DFT results

La₄Zn₄Si₃Ge (C2, no. 5) was studied in MACE-MPA-0 (machine-learned potential), where its unit-cell volume (24 atoms) equals 544.5 Å³.

Within PBEsol+D3, Ca₂ZnP₂ (calcium zinc phosphide) (I4/mmm, no. 139) is found to have a cell volume V of 241.9 Å³, a number of atoms in the cell of 10 and a volume per atom of 24.19 Å³.

wurtzite AlAs (P63mc) was studied in LDA, where its conventional cell volume equals 89.91 Å³ and its number of formula units Z equals 2.

CsCl-type iron monoaluminide was studied in MACE-MPA-0 (machine-learned potential), where its conventional cell volume equals 23.33 Å³, its number of atoms in the cell equals 2 and its volume per atom equals 11.67 Å³.

Within MACE-MPA-0+D3(BJ) (machine-learned potential), Be₂Si₂AsP₃ (C2, no. 5) is found to have a conventional cell volume of 266.6 Å³ and a number of formula units Z of 2.

Within r²SCAN, CaMg₂Cu₂Ge₂ (calcium magnesium copper germanide) (R3̄m, no. 166) is found to have a cell volume (hexagonal axes, Z = 3) of 389.1 Å³.

Within r2SCAN0, the Pr-Ni compound PrNi₅ (P6/mmm, no. 191) is found to have a conventional cell volume of 87.90 Å³ and a number of formula units Z of 1.

Within r²SCAN, SiS2 (P6322) is found to have a volume of the conventional unit cell (12 atoms) of 337.7 Å³.

Ni₂Pt₄Si₃ (nickel platinum silicide) (Amm2, no. 38) was studied in AM05, where its volume of the unit cell equals 240.5 Å³, its number of formula units Z equals 2 and its volume per atom equals 13.36 Å³.

SrPd2Zn2 (I4/mmm) was studied in r²SCAN, where its unit cell volume equals 393.6 Å³ and its number of atoms in the cell equals 20.

Mg₃BeS₂Se₂ (R3m, no. 160) was studied in r²SCAN, where its cell volume (hexagonal axes, Z = 3) equals 535.2 Å³ and its volume per atom equals 22.30 Å³.

Within r²SCAN, the Cd-Pd-Cu compound CdPd₂Cu (Fm3̄m, no. 225) is found to have a volume of the conventional unit cell of 241.6 Å³, a number of formula units Z of 4 and a volume per atom of 15.10 Å³.

niobium(V) oxide (Nb₂O₅) (Pmmn, no. 59) was studied in MACE-MPA-0 (machine-learned potential), where its unit cell volume equals 206.1 Å³ and its number of formula units Z equals 2.

Within r²SCAN, Zr2Ti2Zn (Cmmm) is found to have a cell volume (20 atoms) of 380.9 Å³.

WMoRu5Ag (Amm2) was studied in r2SCAN+D3(BJ)-ATM, where its unit cell volume (16 atoms) equals 227.8 Å³.

the Hf-Re compound HfRe₂ (P6₃/mmc, no. 194) was studied in PBEsol, where its volume of the conventional unit cell equals 202.3 Å³ and its number of atoms in the cell equals 12.